formula	space group	theory	result	measured
francium lithium lead sulfide FrLiPbS2	C2/m	r2SCAN+rVV10	energy above the ground-state hull 7 meV/atom; ρ_calc 5.34 g/cm^3; heat of formation with spin-orbit effects included -1.064 eV per atom	-
YbAlAsO	Pmc21	DFT (r2SCAN)	energy above the ground-state hull 157 meV/atom; energy of cohesion 4.80 eV per atom; ρ_calc 6.13 g/cm^3; heat of formation with spin-orbit effects included -1.956 eV per atom	-
(NH4)2ReF6	P-3m1	r2SCAN+rVV10	energy above the ground-state hull 0.0 meV/atom; energy of cohesion 3.87 eV per atom; ρ_calc 3.95 g/cm^3; heat of formation with spin-orbit effects included -1.416 eV per atom	-
cesium thallium tantalum oxide Cs2TlTaO4	Imm2	DFT (r2SCAN)	energy above the ground-state hull 5 meV/atom; energy of cohesion 5.08 eV per atom; ρ_calc 6.05 g/cm^3; heat of formation with spin-orbit effects included -2.217 eV per atom	-
rubidium magnesium indium bromide RbMgInBr6	P-31c	r2SCAN+rVV10	energy above the ground-state hull 25 meV/atom; energy of cohesion 3.03 eV per atom; ρ_calc 3.77 g/cm^3	-
Mn4Nb2O9	Cc	r2SCAN+U	energy above the ground-state hull 19 meV/atom; ρ_calc 5.21 g/cm^3	Mn4Nb2O9 (P-3c1): density 5.19 g/cm³ (298 K, X-ray density)
cesium rubidium indium bromide CsRbInBr3	Cmmm	r2SCAN+rVV10	energy above the ground-state hull 61 meV/atom; energy of cohesion 3.00 eV per atom; ρ_calc 4.19 g/cm^3	-
calcium iridium phosphide CaIr2P2	P3221	DFT (r2SCAN)	energy above the ground-state hull 0.0 meV/atom; energy of cohesion 5.65 eV per atom; ρ_calc 9.06 g/cm^3; heat of formation with spin-orbit effects included -1.004 eV per atom	-
magnesium selenide MgSe2	C2/m	r2SCAN+rVV10	energy above the ground-state hull 130 meV/atom; energy of cohesion 3.28 eV per atom; ρ_calc 4.15 g/cm^3	-
C2H4Cl2HgN4	P21/c	r2SCAN+rVV10	energy above the ground-state hull 272 meV/atom; energy of cohesion 3.82 eV per atom; ρ_calc 3.37 g/cm^3; heat of formation with spin-orbit effects included -0.177 eV per atom	-
NiSn(BO3)2	R-3	r2SCAN+U	energy above the ground-state hull 0.0 meV/atom; ρ_calc 5.17 g/cm^3; heat of formation with spin-orbit effects included -2.201 eV per atom	-
PbThCl14	P1	r2SCAN+rVV10	energy above the ground-state hull 108 meV/atom; energy of cohesion 2.82 eV per atom; ρ_calc 3.34 g/cm^3; heat of formation with spin-orbit effects included -1.066 eV per atom	-
lanthanum diarsenide	P21/c	r2SCAN+rVV10	energy above the ground-state hull 0.0 meV/atom; energy of cohesion 4.70 eV per atom; ρ_calc 6.37 g/cm^3	LaAs2 (high-temperature LaAs2 type (above 750 C), C2/c): density 6.389 g/cm³ (B2/b setting, gamma = 135.16 deg, X-ray diffraction)
barium lanthanum copper oxide Ba4La2Cu6O13	Fmmm	r2SCAN+U	energy above the ground-state hull 0.0 meV/atom; ρ_calc 6.39 g/cm^3	-
vanadium(III) phosphate	Cc	r2SCAN+U	energy above the ground-state hull 94 meV/atom; ρ_calc 4.06 g/cm^3	-
C10H10O5Pb	P-1	r2SCAN+rVV10	energy above the ground-state hull 117 meV/atom; energy of cohesion 5.03 eV per atom; ρ_calc 2.78 g/cm^3; heat of formation with spin-orbit effects included -0.489 eV per atom	-
FrK2PtO2	Pnnm	DFT (r2SCAN)	energy above the ground-state hull 0.0 meV/atom; ρ_calc 5.83 g/cm^3; heat of formation with spin-orbit effects included -1.077 eV per atom	-
rubidium sodium lead chloride Rb2NaPbCl5	Cmc21	r2SCAN+rVV10	energy above the ground-state hull 37 meV/atom; energy of cohesion 3.34 eV per atom; ρ_calc 3.58 g/cm^3; heat of formation with spin-orbit effects included -1.926 eV per atom	-
K2MnI2Br2	C2/m	r2SCAN+U+rVV10	energy above the ground-state hull 52 meV/atom; ρ_calc 3.70 g/cm^3; heat of formation with spin-orbit effects included -1.453 eV per atom	-
CdHf(BO3)2	R-3	DFT (r2SCAN)	energy above the ground-state hull 0.0 meV/atom; energy of cohesion 6.42 eV per atom; ρ_calc 6.24 g/cm^3; heat of formation with spin-orbit effects included -2.734 eV per atom	-
lanthanum disulfide	Pnma	DFT (r2SCAN)	energy above the ground-state hull 0.0 meV/atom; energy of cohesion 5.43 eV per atom; ρ_calc 4.82 g/cm^3	LaS2 (cubic): density 4.9 g/cm³ (theoretical density); LaS2 (phase not stated): cohesive energy 377.81 kcal/mol
bismuth aluminum fluoride BiAlF6	R-3	DFT (r2SCAN)	energy above the ground-state hull 52 meV/atom; energy of cohesion 4.58 eV per atom; ρ_calc 5.25 g/cm^3; heat of formation with spin-orbit effects included -3.110 eV per atom	-
CmIBr2	C2/m	r2SCAN+rVV10	energy above the ground-state hull 41 meV/atom; energy of cohesion 3.98 eV per atom; ρ_calc 5.65 g/cm^3; net magnetisation 0.00 μB per formula unit; heat of formation with spin-orbit effects included -1.817 eV per atom	-
CdAsP	I212121	DFT (r2SCAN)	energy above the ground-state hull 30 meV/atom; energy of cohesion 2.59 eV per atom; ρ_calc 5.06 g/cm^3	-
C17H13BrO2Se	P-1	r2SCAN+rVV10	energy above the ground-state hull 270 meV/atom; energy of cohesion 5.06 eV per atom; ρ_calc 1.93 g/cm^3	-
PtCOI2	C2/c	r2SCAN+rVV10	energy above the ground-state hull 115 meV/atom; energy of cohesion 4.33 eV per atom; ρ_calc 5.62 g/cm^3; heat of formation with spin-orbit effects included -0.389 eV per atom	-
C24H40N2O4	P-1	r2SCAN+rVV10	energy above the ground-state hull 83 meV/atom; energy of cohesion 4.54 eV per atom; ρ_calc 1.27 g/cm^3	-
Fr6Zn2O5	Cm	r2SCAN+rVV10	energy above the ground-state hull 17 meV/atom; ρ_calc 7.40 g/cm^3; heat of formation with spin-orbit effects included -1.359 eV per atom	-
KPdZrF7	Pnna	DFT (r2SCAN)	energy above the ground-state hull 20 meV/atom; energy of cohesion 4.77 eV per atom; ρ_calc 4.25 g/cm^3	-
KInSiSe3	P-1	r2SCAN+rVV10	energy above the ground-state hull 90 meV/atom; energy of cohesion 3.54 eV per atom; ρ_calc 4.00 g/cm^3	-
calcite-type gallium borate	-	DFT (r2SCAN)	energy above the ground-state hull 0.0 meV/atom; energy of cohesion 5.85 eV per atom; ρ_calc 4.98 g/cm^3	-
NaLiGeSe3	Cmcm	r2SCAN+rVV10	energy above the ground-state hull 53 meV/atom; energy of cohesion 3.33 eV per atom; ρ_calc 4.04 g/cm^3	-